DFT results

the AuAlS₂(101) surface (P4₂/m, tetragonal) (16.7 Å slab) was studied in r2SCAN, where its surface electron affinity χ equals 3.59 eV.

Hf4GaC2 (P63/mmc) was studied in r2SCAN, where its atomic volume equals 16.2 Å³ per atom.

Within r2SCAN+rVV10 shifted to the HSE06 gap, RbNdSnBr6 (P312) (remark: 4f levels left out) is found to have a direct absorption onset at α = 1 μm⁻¹ of 4.12 eV, a calculated optical absorption onset relative to Eg of 0.00 eV, a direct absorption onset at α = 10 μm⁻¹ of 4.19 eV, a coefficient of direct absorption for 589 nm light of 0.00 per μm and an ideal solar cell efficiency for a 0.5 μm thick absorber with direct absorption only of 0.0 %.

Within r2SCAN, Pd₅Tl₃ (C2/c, monoclinic) is found to have a volumetric mass density of 12.91 g/cm3, a ΔE vs. competing phases of 12 meV atom⁻¹, an energy of cohesion of 3.60 eV per atom and a DOS at the Fermi level of 0.34 per eV per atom.

Electrons in HfZrO4 (P21/c) was studied in HSE06 with spin–orbit coupling, where its peak thermoelectric power factor per relaxation time at 300 K equals 27 ×10¹⁰ W/(m K² s), its peak thermoelectric power factor per relaxation time at 600 K equals 76 ×10¹⁰ W/(m K² s) and its peak thermoelectric power factor per relaxation time at 900 K equals 110 ×10¹⁰ W/(m K² s).

Li4Ca3Si2N6 (C2/m) was studied in r2SCAN with spin–orbit coupling, where its energy separation of the spin-split valence bands equals 0.00 meV, its valence-band spin-splitting constant equals 0.00 eV Å, its spin splitting of the conduction band equals 0.00 meV and its conduction band spin splitting parameter αc equals 0.00 eV Å.

Cs₆H₄S (Cmcm, orthorhombic) was studied in r2SCAN+rVV10 shifted to the HSE06 gap, where its refractive index along the a axis at 589 nm equals 1.87, its RI at 589 nm (along b) equals 1.87 and its RI at 589 nm (along c) equals 1.86.

Within r2SCAN+U, Cs₄PuCl₆ (Cmce, orthorhombic) is found to have a shortest Pu–Cl distance of 2.88 angstrom and a shortest Cs–Cl distance of 3.44 angstrom.

Within r2SCAN, CaGa₂Al₆ (P4/mmm, tetragonal) is found to have an ε″ (interband, 3 eV) of 18 and an ε″ (interband, 5 eV) of 2.7.

Within r2SCAN, Ba₂MgAg₄Ge₃ (P4̄m2, tetragonal) is found to have an unsigned quadrupole coupling constant (QCC) of Mg of 5.93 MHz and a maximum magnesium nuclear quadrupole resonance (NQR) frequency of 1.78 MHz.

Within r2SCAN, YRuPdGe2 (I-4m2) is found to have a real part of the dielectric function at 633 nm of -6.3 and an ε2 at 633 nm of 15.

Within PBEsol, NaKS (F4̄3m, cubic) is found to have a calculated lowest direct band-gap energy E_dir of 2.404 eV.

TiNBr on PbFI was studied in r2SCAN+rVV10 with HSE06 band edges, where its band offset CBM(top layer) − CBM(bottom layer) equals -1.16 eV.

Pd₉GaSn₂ (P4/mmm, tetragonal) was studied in r2SCAN, where its ρλ along the worst axis equals 15.0 ×10⁻¹⁶ Ω m².

Within r2SCAN+rVV10, CaTe (P6₃/mmc, hexagonal) is found to have a Ca-site Vzz of -0.60 ×10²¹ V/m², a Ca quadrupolar asymmetry parameter ηQ of 0.00, an unsigned quadrupole coupling constant (QCC) of Ca of 0.592 MHz, a maximum calcium nuclear quadrupole resonance (NQR) frequency of 0.127 MHz, a Te-site Vzz of 3.01 ×10²¹ V/m² and a Te quadrupolar asymmetry parameter ηQ of 0.00.

RhIr₅Al₆ (Cmmm, orthorhombic) was studied in r2SCAN, where its calculated electronic band gap Eg with SOC included equals 0.00 eV.

Within r2SCAN, NbW₂Mo₃ (Cmmm, orthorhombic) is found to have a DOS at EF of 0.43 per eV per atom.

La3Cu2Ge4 (C2/m) was studied in r2SCAN, where its E_form equals -0.82 eV per atom.

Within HSE06, GdLa3O (P4/mmm) is found to have a magnetic moment per atom of 0.00 μB/atom.

Tm₅NiPb₃ (P6₃/mcm, hexagonal) was studied in r2SCAN, where its atomic volume equals 25.5 Å³ per atom.

Within r2SCAN with HSE06 band edges, a Cr-for-Cu substitution in CuAlGeS₄ (I4̄, tetragonal) (remark: further charges may be stable) is found to have a number of singly occupied orbitals in the +1 charge state of 4, a number of singly occupied orbitals in the 0 charge state of 5 and a number of singly occupied orbitals in the -1 charge state of 4.

ScWMoB6 (R3m) (gap: HSE06, wavelength: 193, period: 100, width: 30, height: 150) was studied in r2SCAN, with independent particles, where its n_film(193 nm) equals 2.11 and its extinction coefficient κ of the film at a wavelength of 193 nm equals 1.89.

The (110) surface of Na2HgF6 (Pnnm) was studied in r2SCAN, where its VBM depth below vacuum equals 8.80 eV.

Within r2SCAN, YIr₂GeSi (P4/nmm, tetragonal) is found to have an atomic volume of 17.1 Å³ per atom.